DFT results

## Pd2PtCu2 (Cmmm)
DFT-r2SCAN results
conventional cell volume (10 atoms): 140.2 Å³
volume per atom: 14.02 Å³